Computed values

W2Si (space group Fddd); r2SCAN; cell volume per atom: 14 Å³/atom
LaPt2Zn3 (space group C2/m); r2SCAN; average partial charge on lanthanum by Bader partitioning: 1.68 e; average partial charge on platinum by Bader partitioning: -1.32 e; average partial charge on zinc by Bader partitioning: 0.32 e
SbP5 (space group Cm); r2SCAN+rVV10; effective mass of holes at an angle of 16° to [10−1]: 0.76 m0; effective mass of holes at an angle of 32° to [101]: 1.0 m0; hole effective mass along the b axis: 3.8 m0
Ti3ON (space group R3c); r2SCAN; electric field gradient Vzz at Ti: -3.85 ×10²¹ V/m²; ηQ(Ti): 0.88; absolute value of eQV_zz/h at the titanium nucleus: 23.0 MHz; frequency of the uppermost Ti NQR line: 4.52 MHz; electric field gradient Vzz at O: -1.32 ×10²¹ V/m²; ηQ(O): 0.00
LaMg5Ir2 (space group Immm), (011) surface, ending in half a plane of Mg over Ir; r2SCAN; WF: 3.3 eV
TiSnBi (space group Fddd); r2SCAN; Drude plasma energy ħΩ_p: 3.35 eV; Fermi velocity vF (rms): 4.35 ×10⁵ m/s; interconnect figure of merit ρλ: 20.5 ×10⁻¹⁶ Ω m²; plasma frequency along the direction where it is lowest: 2.65 eV; max. plasma freq.: 3.69 eV; ρ × λ (best axis): 17.7 ×10⁻¹⁶ Ω m²
CaCuBi (space group F-43m); PBEsol; Hill-averaged Poisson ratio: 0.242; polycrystalline longitudinal sound velocity: 3.708 km/s; transverse sound velocity vt of the polycrystalline aggregate: 2.164 km/s; Debye temperature from elastic constants: 248.7 K
NaSrCuS2 (space group P2/c); r2SCAN; electric field gradient Vzz at Na: 0.68 ×10²¹ V/m²; ηQ(Na): 0.95; absolute value of eQV_zz/h at the sodium nucleus: 1.72 MHz; frequency of the uppermost Na NQR line: 0.979 MHz; electric field gradient Vzz at Sr: 2.01 ×10²¹ V/m²; ηQ(Sr): 0.01